Simulation summary

| formula | space group | case | method | calculated photon energy of the first bright exciton (counted from G0W0's gap) [eV] |
|---|---|---|---|---|
| Mg2Zn2Ta2O9 | P-3c1 | gap: G0W0 | the Bethe-Salpeter equation (on r2SCAN's bands, from G0W0's gap) | 5.16 |
| RbCa2ScO4 | Cmmm | gap: G0W0 | the Bethe-Salpeter equation (on r2SCAN's bands, from G0W0's gap) | 5.62 |
| Na32O15 | Im-3m | gap: G0W0 | the Bethe-Salpeter equation (on r2SCAN's bands, from G0W0's gap) | 1.52 |
| ZrSn(BO3)2 | R-3 | gap: G0W0 | the Bethe-Salpeter equation (on r2SCAN's bands, from G0W0's gap) | 4.81 |
| sulfur dioxide | Aea2 | gap: G0W0 | the Bethe-Salpeter equation (on r2SCAN's bands, from G0W0's gap) | 3.69 |
| Ba3GeSi2O9 | C2/c | gap: G0W0 | the Bethe-Salpeter equation (on r2SCAN's bands, from G0W0's gap) | 6.69 |